YNiSb [F4̄3m, No. 216] was studied in PBE, where its cell volume V (Z = 4) equals 258.0 Å³.
CaPdF₆ [Fm3̄m, No. 225] was studied in r2SCAN, where its cell volume V equals 568.4 Å³ and its number of atoms in the cell equals 32.
Within r2SCAN, Ti₃GeN [Cmcm, No. 63] is found to have a cell volume V of 267.4 Å³ and a number of formula units Z of 4.
CuAlSn₂As₄ [I4̄2m, No. 121] was studied in r2SCAN, where its cell volume V equals 397.0 Å³ and its number of atoms in the cell equals 16.
Within PBE+D3(BJ), In₂Ga₃AlP₆ [P3m1, No. 156] is found to have a cell volume V of 268.3 Å³ and a number of formula units Z of 1.
Within r2SCAN, Li₂MnReO₆ [R3̄, No. 148] is found to have a cell volume V (hexagonal axes, Z = 6) of 576.6 Å³.
Nb₆PtAl [Pm3̄, No. 200] was studied in r²SCAN+SOC, where its cell volume V equals 138.6 Å³ and its number of atoms in the cell equals 8.
AgCu₃S₅ [R3m, No. 160] was studied in r²SCAN+rVV10, where its cell volume V (hexagonal axes, Z = 3) equals 482.0 Å³.
TiV [Cmmm, No. 65] was studied in PBEsol, where its cell volume V equals 58.91 Å³ and its number of atoms in the cell equals 4.
Within PBE, Al₃BP₄ [P4̄3m, No. 215] is found to have a cell volume V (8 atoms) of 146.7 Å³ and a volume per atom of 18.34 Å³.
Within PBEsol, KYS₂ [R3̄m, No. 166] is found to have a cell volume V (hexagonal axes) of 300.7 Å³ and a number of atoms in the cell of 12.
Na3WO3F3 [R3] was studied in PET-OMAD-S (machine-learned potential), where its cell volume V (hexagonal axes, Z = 3) equals 405.1 Å³ and its volume per atom equals 13.50 Å³.
Ba2PtCu3Sb4 [P-4m2] was studied in r2SCAN, where its cell volume V (Z = 1) equals 238.4 Å³.
Within TPSS, BiSb [P6₃/mmc, No. 194] is found to have a cell volume V (Z = 2) of 130.2 Å³.
LiCoSeCl [I212121] was studied in r2SCAN, where its cell volume V (16 atoms) equals 348.6 Å³ and its volume per atom equals 21.79 Å³.
Within HSE06, Ba₂SrPbPt₂O₆ [Cm, No. 8] is found to have a cell volume V (24 atoms) of 396.7 Å³.